Simulation summary

Sm3(BO3)S3 in P-1 was studied in r2SCAN meta-GGA, where its highest polar longitudinal optical phonon frequency equals 1339 cm^-1.
Within r2SCAN meta-GGA, ScGeSbO6 in P4_2nm is found to have a highest polar longitudinal optical phonon frequency of 785 cm^-1.
Within r2SCAN meta-GGA, Li3LaAs2 in P-3m1 is found to have a highest polar longitudinal optical phonon frequency of 412 cm^-1.
KTlCl4 in I4_1/a was studied in r2SCAN and r2SCAN+rVV10, where its highest polar longitudinal optical phonon frequency equals 300 cm^-1.